DFT results

BaLaGe2 (No. 63) by DFT (r2SCAN) => elastic constant (C11) 90.7 GPa, elastic constant (C12) 24.7 GPa, elastic constant (C13) 35.1 GPa, elastic constant (C22) 66.1 GPa, elastic constant (C23) 12.2 GPa, elastic constant (C33) 97.5 GPa
Sc4GeSe3 (No. 65) by DFT (r2SCAN) => elastic constant (C11) 152 GPa, elastic constant (C12) 29.7 GPa, elastic constant (C13) 68.7 GPa, elastic constant (C22) 188 GPa, elastic constant (C23) 30.7 GPa, elastic constant (C33) 154 GPa
C5H10Cl3MoO2 (No. 2) by r2SCAN+rVV10 => elastic constant (C45) -1.2 GPa, elastic constant (C46) -0.6 GPa, elastic constant (C56) 0.2 GPa
Y6AsP3S2 (No. 12) by DFT (r2SCAN) => elastic constant (C44) 89.7 GPa, elastic constant (C55) 55.0 GPa, elastic constant (C66) 51.1 GPa, elastic constant (C15) 18.2 GPa, elastic constant (C25) -9.4 GPa, elastic constant (C35) -7.1 GPa
Zr3NbC4 (No. 65) by DFT (r2SCAN) => elastic constant (C11) 499 GPa, elastic constant (C12) 114 GPa, elastic constant (C13) 138 GPa, elastic constant (C22) 533 GPa, elastic constant (C23) 114 GPa, elastic constant (C33) 497 GPa
Nb4VMo3 (No. 47) by DFT (r2SCAN) => elastic constant (C44) 110 GPa, elastic constant (C55) 52.1 GPa, elastic constant (C66) 54.3 GPa
NaLiB2N2H10 (No. 2) by r2SCAN+rVV10 => elastic constant (C45) -2.2 GPa, elastic constant (C46) -1.2 GPa, elastic constant (C56) -2.2 GPa
MgTe2O5 (No. 60) by DFT (r2SCAN) => elastic constant (C11) 115 GPa, elastic constant (C12) 30.1 GPa, elastic constant (C13) 55.8 GPa, elastic constant (C22) 125 GPa, elastic constant (C23) 38.7 GPa, elastic constant (C33) 99.1 GPa